Simulation summary

According to r2SCAN+U, Ca2Mn3O8 (space group C2/m) has a specific heat at 300 K of 0.640 J/(g K).
At the DFT (r2SCAN) level, thortveitite-type Lu2Si2O7 shows a specific heat at 300 K of 0.364 J/(g K).
At the DFT (r2SCAN) level, CaSnO3 (space group R-3) shows a specific heat at 300 K of 0.476 J/(g K).
According to DFT (r2SCAN), Y2SiO4(CO3) (space group P-1) has a specific heat at 300 K of 0.552 J/(g K).
At the DFT (r2SCAN) level, AgCuCdSiS4 (space group I-4) shows a specific heat at 300 K of 0.407 J/(g K).
At the DFT (r2SCAN) level, beta-TeO3 shows a specific heat at 300 K of 0.409 J/(g K).
At the r2SCAN+U level, Sc3VO6 (space group R-3) shows a specific heat at 300 K of 0.683 J/(g K).
At the r2SCAN+rVV10 level, CdZn3Te4 (space group P-43m) shows a specific heat at 300 K of 0.237 J/(g K).